SmCoC2 (Amm2); r2SCAN meta-GGA; average QTAIM atomic volume of Sm 16.2 Å^3; average QTAIM atomic volume of Co 12.6 Å^3; average QTAIM atomic volume of C 10.7 Å^3
Cu2InBSe4 (I-4), p-type transport; r2SCAN + SOC (remark: The undoped crystal's own electrons and holes change the coefficient by 10 μV/K or more up to 10¹⁸ per cm³ at 900 K, and the second set's often at heavier doping and lower temperature too. Those values hang on the gap, and on giving electrons and holes the same relaxation time. r2SCAN usually makes a gap too narrow. HSE06 gives these bands a gap of 1.63 eV); peak τ-scaled power factor σS²/τ at room temperature 23 ×10¹⁰ W/(m K² s); peak τ-scaled power factor σS²/τ at 600 K 52 ×10¹⁰ W/(m K² s); peak τ-scaled power factor σS²/τ at 900 K 65 ×10¹⁰ W/(m K² s)
Ir2PdMg3 (Cmmm); DFT (PBEsol); formation energy -0.37 eV/atom
Zr2Cr3Si4 (P21/c); r2SCAN meta-GGA; formation energy -0.56 eV/atom